Simulation summary

According to DFT-r2SCAN, aragonite-type praseodymium borate (remark: 4f levels left out) has an E above hull of 0.0 meV per atom and a ρ of 5.51 g/cm3.
Measurements on AgNO3 (Pbca) find a density of 4.352 g/cm³ (given as specific gravity). At the DFT-r2SCAN level, silver nitrate (space group No. 160) shows an E above hull of 24 meV per atom, a cohesive energy (E_coh) of 3.51 eV per atom and a ρ of 4.62 g/cm3.
At the r2SCAN+rVV10 level, TaI₂Cl₂ (space group No. 71) shows an E above hull of 0.0 meV per atom, a cohesive energy (E_coh) of 3.89 eV per atom, a ρ of 5.57 g/cm3 and a heat of formation with spin-orbit effects included of -1.102 eV per atom.
At the DFT-r2SCAN level, K₂Pb₃F₈ (space group No. 12) shows an E above hull of 90 meV per atom, a cohesive energy (E_coh) of 3.91 eV per atom, a ρ of 4.95 g/cm3 and a heat of formation with spin-orbit effects included of -2.503 eV per atom.
According to r2SCAN+U, KNpF₆ (space group No. 166) has an E above hull of 8 meV per atom and a ρ of 3.10 g/cm3.
According to r2SCAN+U, Li₂UNbO₆ (space group No. 14) has an E above hull of 42 meV per atom and a ρ of 6.25 g/cm3.
According to r2SCAN+rVV10, CeHBr2 (space group R3m) has an E above hull of 0.0 meV per atom, a cohesive energy (E_coh) of 4.15 eV per atom and a ρ of 5.07 g/cm3.
At the r2SCAN+rVV10 level, CsCuS₆ (space group No. 2) shows an E above hull of 6 meV per atom, a cohesive energy (E_coh) of 3.34 eV per atom and a ρ of 3.26 g/cm3.
At the DFT-r2SCAN level, Rb₃RuF₆ (space group No. 2) shows an E above hull of 14 meV per atom, a cohesive energy (E_coh) of 3.99 eV per atom and a ρ of 4.16 g/cm3.
In experiments on Gd2O2S (P-3m1), the density is 7.34 g/cm³. According to DFT-r2SCAN, hexagonal Gd2O2S (space group P-3m1) has an E above hull of 0.0 meV per atom, a cohesive energy (E_coh) of 6.76 eV per atom and a ρ of 7.33 g/cm3.
According to r2SCAN+U, LiCo(SO₄)(OH) (space group No. 14) has an E above hull of 0.0 meV per atom and a ρ of 3.31 g/cm3.
At the r2SCAN+rVV10 level, LiBaNpTe₃ (space group No. 63) shows an E above hull of 0.0 meV per atom, a cohesive energy (E_coh) of 4.30 eV per atom, a ρ of 6.35 g/cm3 and a heat of formation with spin-orbit effects included of -1.553 eV per atom.
According to DFT-r2SCAN, Li₃Nd₂(BO₃)₃ (space group No. 14) (remark: 4f levels left out) has an E above hull of 0.0 meV per atom and a ρ of 4.61 g/cm3.
According to DFT-r2SCAN, Ba₃Pa₂As₂O₅ (space group No. 139) has an E above hull of 42 meV per atom, a cohesive energy (E_coh) of 6.09 eV per atom, a ρ of 6.72 g/cm3 and a heat of formation with spin-orbit effects included of -2.871 eV per atom.
According to DFT-r2SCAN, BaSrZn₂F₈ (space group No. 82) has an E above hull of 45 meV per atom, a cohesive energy (E_coh) of 4.53 eV per atom and a ρ of 4.54 g/cm3.
In experiments on Pb3Sb8S15 (C2/c), the density is 5.23 g/cm³ (fülöppite, calculated from X-ray cell). According to r2SCAN+rVV10, Pb₃Sb₈S₁₅ (space group No. 15) has an E above hull of 0.0 meV per atom, a cohesive energy (E_coh) of 3.40 eV per atom, a ρ of 5.11 g/cm3 and a heat of formation with spin-orbit effects included of -0.374 eV per atom.
According to DFT-r2SCAN, PbMgF₄ (space group No. 36) has an E above hull of 11 meV per atom, a cohesive energy (E_coh) of 4.53 eV per atom, a ρ of 6.29 g/cm3 and a heat of formation with spin-orbit effects included of -3.124 eV per atom.
According to r2SCAN+rVV10, Cs₃CeSc₂Te₆ (space group No. 12) has an E above hull of 15 meV per atom, a cohesive energy (E_coh) of 4.05 eV per atom, a ρ of 5.12 g/cm3 and a heat of formation with spin-orbit effects included of -1.528 eV per atom.
According to DFT-r2SCAN, Ba₂MgF₆ (space group No. 164) has an E above hull of 7 meV per atom, a cohesive energy (E_coh) of 5.30 eV per atom and a ρ of 5.34 g/cm3.
According to DFT-r2SCAN, La₆Sb₄O₁₂Se₃ (space group No. 227) has an E above hull of 0.0 meV per atom, a cohesive energy (E_coh) of 5.72 eV per atom, a ρ of 6.26 g/cm3 and a heat of formation with spin-orbit effects included of -2.695 eV per atom.
According to DFT-r2SCAN, Li₂SbAsS₄ (space group No. 74) has an E above hull of 93 meV per atom, a cohesive energy (E_coh) of 3.20 eV per atom, a ρ of 3.67 g/cm3 and a heat of formation with spin-orbit effects included of -0.648 eV per atom.
According to r2SCAN+rVV10, Sr₆SbAs₂P (space group No. 14) has an E above hull of 97 meV per atom, a cohesive energy (E_coh) of 3.63 eV per atom, a ρ of 3.77 g/cm3 and a heat of formation with spin-orbit effects included of -1.221 eV per atom.
At the r2SCAN+rVV10 level, C13H16O (space group Cc) shows an E above hull of 136 meV per atom, a cohesive energy (E_coh) of 4.80 eV per atom and a ρ of 1.28 g/cm3.
According to r2SCAN+rVV10, In₂ZrBr₂Cl₄ (space group No. 12) has an E above hull of 4 meV per atom, a cohesive energy (E_coh) of 3.71 eV per atom and a ρ of 3.99 g/cm3.